First-principles data

| Formula | Symmetry | Method | Remark | Lowest plasmon excitation energy (polarization-averaged or polarized along the best-conducting direction) [eV] |
|---|---|---|---|---|
| LaCr2Si2C | P4/mmm, #123 | r²SCAN, for the best-conducting or the mean polarisation | above a zero of ε1 at 0.35 eV that is too damped to count | 16.09 |
| LiCuMo2N4 | R3m, #160 | r²SCAN+rVV10, for the best-conducting or the mean polarisation | above a zero of ε1 at 1.17 eV that is too damped to count | 13.74 |
| PtCu3Be4 | I4/mmm, #139 | r²SCAN, for the best-conducting or the mean polarisation | above a zero of ε1 at 3.55 eV that is too damped to count | 16.74 |